## monoclinic C₁₄H₁₇NO₃S (P2₁)
HSE06 results
theoretical VBM–CBM gap: 5.22 eV

## HgTiMoO6 (P3)
HSE06 results
theoretical VBM–CBM gap: 3.05 eV

## tetragonal MoMn₂Ge (I4/mmm)
r²SCAN results
theoretical VBM–CBM gap: 0.00 eV

## tetragonal NiMgO₂ (I4₁/amd), (001)-plane biaxial strain: +1%
HSE06 results
remark: not the ground state
theoretical VBM–CBM gap: 3.57 eV

## monoclinic Bi₃AsS₃ (P2₁/m)
HSE06 results
theoretical VBM–CBM gap: 0.69 eV

## CaMg2Ag2 (I4/mmm)
r²SCAN results
theoretical VBM–CBM gap: 0.00 eV

## rhombohedral Sr₆CdHfB₆O₁₈ (R3̄)
DD-r2SCANH with spin-orbit coupling results
theoretical VBM–CBM gap: 7.80 eV

## orthorhombic AuRb₂BrF₈ (Immm)
r²SCAN results
theoretical VBM–CBM gap: 2.65 eV

## hexagonal GaInO₃, -0.75% strain applied along the [112̄0] axis
LDA results
theoretical VBM–CBM gap: 1.56 eV
expt.: unstrained GaInO3 (β-Ga2O3 type, C2/m): band gap 3.3 eV (approximate)

## GaV4N3 (P63/mmc)
LDA results
theoretical VBM–CBM gap: 0.00 eV

## trigonal YLi₃As₂ (P3̄m1)
HSE06 results
theoretical VBM–CBM gap: 0.64 eV

## cubic Al₅Cu₃As₂Se₆ (I4̄3m)
HSE06 results
theoretical VBM–CBM gap: 2.36 eV